## hexagonal Ga(IO3)3 (gallium(III) iodate) (P6_3, no. 173)
r²SCAN results
me*: 0.99 m₀

## MnNb2S6 (C2/m)
r²SCAN+rVV10 results
me*: 0.25 m₀

## monoclinic NaBrO4·H2O (C2/c, no. 15)
r²SCAN results
me*: 0.87 m₀

## monoclinic SbBO3 (Cc, no. 9)
r²SCAN+rVV10 results
me*: 1.30 m₀

## cubic CuInCr4Se8 (F-43m, no. 216)
r²SCAN results
me*: 0.14 m₀

## rhombohedral C3H12AlN (R3m, no. 160)
r²SCAN+D3(BJ) results
me*: 1.65 m₀

## Cd3ZnBr8 (R-3m)
r²SCAN+rVV10 results
me*: 0.29 m₀

## Li2MnSiSe4 (I-42m), +2.25% biaxial strain in the (001) plane
MS2 results
me*: 1.76 m₀